Simulation summary

MgRuAl in Pmmm by WC -> magnetic moment per formula unit 0.20 μB
O6P4 in P21/m by r²SCAN+rVV10 -> magnetic moment per formula unit 0.00 μB
AuLuTe2 in R-3m by r2SCAN meta-GGA -> magnetic moment per formula unit 0.00 μB
Li2N3 in Pm-3 by r2SCAN meta-GGA -> magnetic moment per formula unit 1.3 μB
Cu2O4Sn in Pbam by DFT (PBEsol) (remark: another spin order may be lower) -> magnetic moment per formula unit 1.90 μB
Cl4Fe3Ni3P4 in Imm2 by DFT (PBE) (remark: not the ground state) -> magnetic moment per formula unit 2.33 μB
CuTiZr in I4mm by r2SCAN meta-GGA -> magnetic moment per formula unit 0.00 μB
CuLaSi in P63/mmc by r²SCAN+rVV10 -> magnetic moment per formula unit 0.00 μB
BGa2H12Li3 in P2/c by r2SCAN meta-GGA -> magnetic moment per formula unit 0.00 μB
BaLa4Cu4Au in Cmcm by DFT (PBEsol) -> magnetic moment per formula unit 0.00 μB
Co2Cu2MgY in Imm2 by DFT (PBEsol) (remark: another spin order may be lower) -> magnetic moment per formula unit 1.53 μB
CaO7Ti2Zr in P-1 by HSE06 hybrid DFT -> magnetic moment per formula unit 0.00 μB